## KCuS (Cmcm)
LDA results
remark: without LO-TO splitting
highest zone-center phonon: 442 cm-1